Computed values

HSE06 gives VScTlCl₆ (P3̄1c) a theoretical band gap of 3.22 eV.
r2SCAN+rVV10 gives Ca₄PS₂ (Cmcm) a theoretical band gap of 0.00 eV.